DFT results

Sc2Pd3Cu4 (C2/m) | r²SCAN | resistivity–mean free path product along the worst axis: 15.2 ×10⁻¹⁶ Ω m²
Zr₃SnP (Cmcm, no. 63) | r²SCAN | resistivity–mean free path product along the worst axis: 30.5 ×10⁻¹⁶ Ω m²
Sc2Co2Sn2C (C2/m) | r²SCAN | resistivity–mean free path product along the worst axis: 34.8 ×10⁻¹⁶ Ω m²
SrLaNi₂P₂ (P3̄m1, no. 164) | r²SCAN | resistivity–mean free path product along the worst axis: 268 ×10⁻¹⁶ Ω m²
Zr₃BSe₂ (Fddd, no. 70) | r²SCAN | resistivity–mean free path product along the worst axis: 105 ×10⁻¹⁶ Ω m²
ordered HfGa₀.₅Al₀.₅ (P2₁/m, no. 11) | r²SCAN | resistivity–mean free path product along the worst axis: 20.9 ×10⁻¹⁶ Ω m²
ordered Sc₂Te₂.₅Se₀.₅ (C2/m, no. 12) | r2SCAN+rVV10 | resistivity–mean free path product along the worst axis: 124 ×10⁻¹⁶ Ω m²
Y₃Te₂S (I4/mmm, no. 139) | r2SCAN+rVV10 | resistivity–mean free path product along the worst axis: 194 ×10⁻¹⁶ Ω m²
Y₂MgPd₃Ge₄ (P4̄m2, no. 115) | r²SCAN | resistivity–mean free path product along the worst axis: 26.1 ×10⁻¹⁶ Ω m²
ScPd₂Al (P4/mmm, no. 123) | r²SCAN | resistivity–mean free path product along the worst axis: 10.7 ×10⁻¹⁶ Ω m²
ScTi2Zn2 (C2/m) | r²SCAN | resistivity–mean free path product along the worst axis: 59.2 ×10⁻¹⁶ Ω m²
HfTa₂Nb₂ (R3̄m, no. 166) | r²SCAN | resistivity–mean free path product along the worst axis: 8.44 ×10⁻¹⁶ Ω m²
CeCuSb₂ (P4/nmm, no. 129) | r²SCAN | resistivity–mean free path product along the worst axis: 79.1 ×10⁻¹⁶ Ω m²
SrLaCu₄ (Pmmm, no. 47) | r²SCAN | resistivity–mean free path product along the worst axis: 15.8 ×10⁻¹⁶ Ω m²
BaCu₃Ga₂ (Cmcm, no. 63) | r²SCAN | resistivity–mean free path product along the worst axis: 25.5 ×10⁻¹⁶ Ω m²
HfTaAs (Pnma) | r²SCAN | resistivity–mean free path product along the worst axis: 24.4 ×10⁻¹⁶ Ω m²
Zr3Au5 (P4/mmm) | r²SCAN | resistivity–mean free path product along the worst axis: 40.0 ×10⁻¹⁶ Ω m² | spin polarization P of the electric current: -2 %
Y2Pd3ZnGe4 (P-4m2) | r²SCAN | resistivity–mean free path product along the worst axis: 22.2 ×10⁻¹⁶ Ω m²
Fe₅Ir (Cmmm, no. 65) | r²SCAN | resistivity–mean free path product along the worst axis: 16.7 ×10⁻¹⁶ Ω m² | spin polarization P of the electric current: 38 %
YPd₂Ge₂ (I4/mmm, no. 139) | r²SCAN | resistivity–mean free path product along the worst axis: 15.3 ×10⁻¹⁶ Ω m²
Co₈Si (I4/mmm, no. 139) | r²SCAN | resistivity–mean free path product along the worst axis: 12.4 ×10⁻¹⁶ Ω m² | spin polarization P of the electric current: 70 %
BaAu3Sb (Cmcm) | r2SCAN+rVV10 | resistivity–mean free path product along the worst axis: 44.7 ×10⁻¹⁶ Ω m²
Nb₄Cr₂C₃P₃ (C2/c, no. 15) | r²SCAN | resistivity–mean free path product along the worst axis: 27.0 ×10⁻¹⁶ Ω m² | spin polarization P of the electric current: -48 %
LaZn2Ge2 (I4/mmm) | r²SCAN | resistivity–mean free path product along the worst axis: 50.4 ×10⁻¹⁶ Ω m²
FeNi14Ir (Amm2) | r²SCAN | resistivity–mean free path product along the worst axis: 12.8 ×10⁻¹⁶ Ω m² | spin polarization P of the electric current: 51 %
Ti6Rh5Cu (Immm) | r²SCAN | resistivity–mean free path product along the worst axis: 19.3 ×10⁻¹⁶ Ω m²
WFe₂Ni₂ (C2/m, no. 12) | r²SCAN | resistivity–mean free path product along the worst axis: 23.7 ×10⁻¹⁶ Ω m² | spin polarization P of the electric current: 9 %
Sc₄GaAlO (Cmcm, no. 63) | r²SCAN | resistivity–mean free path product along the worst axis: 106 ×10⁻¹⁶ Ω m²
La2PdPt3Al4 (P-4m2) | r²SCAN | resistivity–mean free path product along the worst axis: 39.5 ×10⁻¹⁶ Ω m²
Sr₂Pd₆P₃ (P6̄2m, no. 189) | r²SCAN | resistivity–mean free path product along the worst axis: 41.3 ×10⁻¹⁶ Ω m²
BaPd₄Ge (C2/m, no. 12) | r²SCAN | resistivity–mean free path product along the worst axis: 28.5 ×10⁻¹⁶ Ω m²
Ac₅Sn₂O₁₂ (C2/m, no. 12) | r²SCAN | resistivity–mean free path product along the worst axis: 115 ×10⁻¹⁶ Ω m² | spin polarization P of the electric current: -100 %